First-principles data

formula & symmetry & theory & EFG tensor eigenvalue V$_{zz}$ for S [×10²¹ V/m²] & S-site field-gradient asymmetry parameter & size of the S NMR quadrupolar coupling C$_Q$ [MHz] & highest ν$_{NQR}$(S) [MHz] \\
\hline
C13H15N5O2S & P-1 & r2SCAN+rVV10 & 19.9 & 0.81 & 33.4 & 18.4 \\